At the r²SCAN level, LiZnInS3 (space group R3m) shows a conventional cell volume (hexagonal axes) of 345.6 Å³ and a number of atoms in the cell of 18.
According to r²SCAN, ErNbSi (space group P4/nmm) has a conventional cell volume (6 atoms) of 121.8 Å³ and a volume per atom of 20.30 Å³.
At the LDA level, Ni8P (space group Cmmm) shows a conventional cell volume of 187.4 Å³ and a number of atoms in the cell of 18.
At the r²SCAN level, Hf2AlC (space group R-3m) shows a conventional cell volume (hexagonal axes) of 198.3 Å³ and a number of atoms in the cell of 12.
According to r2SCAN+rVV10, NaLiGaI3 (space group P2_1/m) has a conventional cell volume of 421.8 Å³, a number of formula units Z of 2 and a volume per atom of 35.15 Å³.
According to MACE-MPA-0 (machine-learned potential), In6P5N (space group P31m) has a conventional cell volume (Z = 1) of 291.1 Å³.
At the r2SCAN+D4 level, europium(II,III) sulfide (Eu3S4) (space group I-43d) shows a conventional cell volume of 623.6 Å³, a number of formula units Z of 4 and a volume per atom of 22.27 Å³.
At the WC level, TiV2C2 (space group Immm) shows a conventional cell volume (10 atoms) of 109.4 Å³.
At the optB86b-vdW level, ZnGaTeCl3 (space group C2/m) shows a conventional cell volume (Z = 4) of 671.0 Å³.
At the r²SCAN level, Li2ZnGe (space group F-43m) shows a conventional cell volume of 226.6 Å³, a number of formula units Z of 4 and a volume per atom of 14.16 Å³.
At the PET-MAD-S 1.6 (machine-learned potential) level, K2MgH3F (space group Immm) shows a conventional cell volume of 216.1 Å³, a number of formula units Z of 2 and a volume per atom of 15.44 Å³.
According to PBE, Ca3TiCAs2 (space group P-6m2) has a conventional cell volume (Z = 1) of 161.7 Å³.
According to r2SCAN+U, Mn2UO6 (space group P312) has a conventional cell volume (Z = 1) of 108.1 Å³.
At the PET-MAD-S 1.6 (machine-learned potential) level, ordered Ba0.5Sr0.5ZnSi0.5Ge0.5 (space group P3m1) shows a conventional cell volume of 153.1 Å³ and a number of atoms in the cell of 6.
At the PBEsol level, CaNbO3 (space group Pnma) shows a conventional cell volume of 241.2 Å³ and a number of formula units Z of 4.
According to MACE-MPA-0 (machine-learned potential), Sr2NbTiO6 (space group P4/mmm) has a conventional cell volume (10 atoms) of 129.9 Å³.
According to r²SCAN, Mg2IrGe (space group P6_3/mmc) has a conventional cell volume (Z = 2) of 138.1 Å³.
At the HSE06 level, Sr2RuAlO6 (space group Fm-3m) (remark: not the ground state) shows a conventional cell volume (Z = 4) of 454.1 Å³ and a volume per atom of 11.35 Å³.
At the PBEsol level, Ga2AlBN4 (space group Cm) shows a conventional cell volume (Z = 2) of 155.0 Å³ and a volume per atom of 9.685 Å³.
According to PBE, InSc2AlN4 (space group P3m1) has a conventional cell volume of 111.5 Å³ and a number of formula units Z of 1.
According to MACE-MPA-0 (machine-learned potential), FeWP2 (space group P-6m2) has a conventional cell volume (Z = 4) of 206.2 Å³.
At the PBEsol level, TiNbSi4 (space group F222) shows a conventional cell volume of 338.1 Å³ and a number of atoms in the cell of 24.
According to HSE06, Lu3O4Cl (space group R-3m) has a conventional cell volume (hexagonal axes, 24 atoms) of 364.1 Å³.
At the PET-OMat-S (machine-learned potential) level, ZrPtSi2 (space group Pmc2_1) (remark: doubtful: it relaxed to a cell whose proportions differ from the given one's by over 8%) shows a conventional cell volume (Z = 2) of 135.0 Å³ and a volume per atom of 16.87 Å³.